Computed values

crystal	symmetry	theory	lowest optical phonon at the zone centre (negative if imaginary) [cm⁻¹]
orthorhombic CuAl₅	Pmmm, orthorhombic	MACE-MPA-0 (machine-learned potential)	83.97
rhombohedral PdAuCu₂	R3m, rhombohedral	PET-OMat-S (machine-learned potential)	49.43